Simulation summary

Task: estimate the MS-PBEl result for Ge5C in P3m1, No. 156.
Answer: volume of the unit cell 115.7 Å³ and number of formula units Z 1

Task: estimate the DFT-r2SCAN result for Ba3Ti2O7 in I4/mmm.
Answer: conventional cell volume (Z = 2) 342.2 Å³

Q: What does r²SCAN+rVV10 give for Sr2(NO3)(OH)3 in P-62m, No. 189?
A: The cell volume V (12 atoms) is 131.5 Å³ and the volume per atom is 10.96 Å³.

Task: estimate the DFT (LDA) result for W3Mo2 in C2/m.
Answer: cell volume 153.6 Å³ and number of atoms in the cell 10